[r2SCAN] (010)-oriented NiPt3 surface (space group Cmmm, #65), top layer 2 Pt, then NiPt: vacuum work function = 5.6 eV
[r2SCAN] HfCoSi2 (space group Immm, #71): Hf 5d PDOS at E_F (states/eV/Hf atom) = 0.61, Co 3d PDOS at E_F (states/eV/Co atom) = 0.82, Si 3p PDOS at E_F (states/eV/Si atom) = 0.17
[r2SCAN] (10-10)-oriented Pd8InB surface (space group P-31m, #162): vacuum work function = 4.4 eV
[PET-OMat-S (machine-learned potential)] Nb4Co (space group I4/m, #87): Voigt–Reuss–Hill shear modulus = 33.95 GPa, VRH-averaged elastic modulus E = 95.84 GPa, elastic constant C11 = 230.7 GPa, elastic constant C12 = 158.0 GPa, elastic constant C13 = 147.8 GPa, elastic constant C33 = 252.0 GPa
[r2SCAN] BaSr12Ag6 (space group Im-3, #204): Ba magnetic moment = -0.35 μB
[r2SCAN] Cd2Hg2ZnS5 (space group R3m, #160), (0001)-plane biaxial strain: +0.75%: mean atomic volume = 25 Å^3/atom
[r²SCAN with HSE06 band edges] CaC2O4 (space group Pmna), Cl on O's site, site 4h at 0 0.47 0.18: unpaired electron count at charge +1 = 0.00, unpaired electron count at charge 0 = 1
[r²SCAN+U+rVV10] CuCoCl3 (space group C2/m): electron effective mass = 11.00 m_0
[r2SCAN] Cu15Ga4Si (space group P4/mmm, #123): Drude plasma frequency = 7.54 eV, v_F,rms = 9.81 ×10⁵ m/s, bulk resistivity × electron mean free path = 8.85 ×10⁻¹⁶ Ω m², minimum unscreened plasma frequency = 7.11 eV, max. plasma freq. = 7.75 eV, ρλ along the most favorable axis = 8.30 ×10⁻¹⁶ Ω m²
[r²SCAN with HSE06 band edges] ordered MgSe0.2S0.8 (space group I4/mmm, #139), missing sulfur atom (v(S)), crystallographic site 4e at (0, 0, 0.1), synthesis conditions most favoring the defect (remark: further charges may be stable): ΔH_f (E_F = E_VBM + E_g/2) = 0.07 eV
[r2SCAN] PaFeAl2 (space group Cmcm, #63): mean atomic volume = 17 Å^3/atom
[r²SCAN+rVV10 shifted to the HSE06 gap] GeSbS (space group Pnna, #52): computed blueshift of the absorption onset from the bandgap = 0.08 eV, optical absorption edge at 10 μm⁻¹ (direct transitions only) = 2.31 eV, direct-transition absorption coefficient α(589 nm) = 0.00 per μm, ideal solar cell efficiency η (thickness L = 0.5 μm, direct absorption) = 19.3 %
[r2SCAN] CrF3 (space group R-3c, #167): ΔH_f = -3.1 eV per atom; vs expt.: formation enthalpy = -1173 kJ/mol, or -3.039 eV/atom (298 K)
[r2SCAN] Sr2PtAuC8 (space group P-6m2, #187): calculated density = 6.01 g cm⁻³, energy relative to competing phases = 33 meV per atom, cohesion energy = 6.39 eV per atom, DOS(E_F) = 0.26 per eV per atom
[r²SCAN+rVV10 with HSE06 band edges] La2Zr2O7(110)/ZnSnP2(110) interface: valence-band offset (La2Zr2O7 minus ZnSnP2) = -2.94 eV, conduction-band offset (La2Zr2O7 minus ZnSnP2) = 0.89 eV
[PBEsol] In3AlN3P (space group P3m1, #156): density of electronic states g(E) within roughly 0.2 eV on either side of the Fermi level = 0.111 states/eV per atom